Simulation summary

We ran DFT-r2SCAN on RuIrO4 (space group Cmmm) and found that its magnetic moment per atom is 0.00 Bohr magnetons per atom.

When Ti3AlC2 (space group P63/mmc) is calculated with RPBE, the formation energy is -0.75 eV per atom.

When In2 Nb1 O8 Ru1 (space group P2/c, monoclinic) is calculated with DFT-r2SCAN, the largest local moment is 1.43 μB, the saturation magnetization is 0.00 T and the E(lowest non-FM order) − E(FM) is -42.2 meV per magnetic atom.

When P6/mmm LaGa2(0001) on Fd-3m C(111) is calculated with r²SCAN+rVV10, the shortest distance across the interface is 2.53 Å.

When a Ni-on-W substitution (Ni(W)) in O3 W1 (space group P-42₁m, tetragonal) is calculated with r²SCAN with HSE06 band edges (remark: further charges may be stable; The perfect crystal gains by a distortion that a defect or a carrier set off in another calculation, so it is probably unstable at 0 K, and these numbers are for the undistorted form), the 0–0 transition energy for hole capture starting from charge state -4 is 1.48 eV, the relaxation energy E_rel (hole capture, initial charge -4) is 0.40 eV and the luminescence peak if a centre of charge -4 captures a hole radiatively is 1.09 eV.

When Bi2 Pt1 Ti6 (space group P-62m, hexagonal) is calculated with DFT-r2SCAN, the computed band gap including spin-orbit coupling is 0.00 eV.

We ran PET-MAD-S 1.6 (machine-learned potential) on As1 B1 Hf1 Ti1 (space group P6₃mc, hexagonal) (remark: without LO-TO splitting) and found that its ω_max(Γ) is 576 cm^-1.

We ran DFT-r2SCAN on Ca2 Rh2 Si1 (space group C2/c, monoclinic) and found that its C_abs/V of a small sphere in water (400–700 nm) is 18 μm²/μm³ and its C_abs/V of a small sphere in water (700–1350 nm) is 5.7 μm²/μm³.